{"compound": "ScBa3Sb2O9", "space_group": "#164", "method": "r2SCAN meta-GGA", "plasma frequency [eV]": 2.06, "rms Fermi velocity [×10⁵ m/s]": 4.46, "resistivity times mean free path [×10⁻¹⁶ Ω m²]": 57.1, "lowest plasma frequency [eV]": 0.79, "highest plasma frequency [eV]": 2.46, "resistivity times mean free path along best axis [×10⁻¹⁶ Ω m²]": 41.6}